crystal	space group	theory	permittivity at 633 nm (ε1)	permittivity at 633 nm (ε2)
Fe3Al	P63/mmc	r²SCAN	-5.1	25
SrMg2Zn2Ga2	R-3m	r²SCAN	9.8	21
Hf2Rh5Au	Pbam	r²SCAN	5.7	15
BaTaS3	Pnma	r²SCAN	5.2	1.1
Ba2Pd4AuIn3	P-4m2	r²SCAN	-8.4	12
Sc3PtGa2AlGe2	Amm2	r²SCAN	12	21
A15 V3Pt	Pm-3n	r²SCAN	-11	41
TiNiCuIn	F-43m	r²SCAN	6.3	14
Mg6Ag5Zn	P2/m	r²SCAN	-24	23
LaYAs2	P4/mmm	r²SCAN+rVV10	8.5	9.0
Y5Ag4Zn	P4/mmm	r²SCAN	-3.7	8.7
Ca3Zn9Si2	Immm	r²SCAN	-9.6	23
Ag8AuF6	P-3	r²SCAN	4.1	2.9
MgZr2	R-3m	r²SCAN	-4.9	25
Ag3In2Ga2	C2/m	r²SCAN	-22	30
Ba6Sn2NS	Fm-3m	r²SCAN+rVV10	9.1	7.8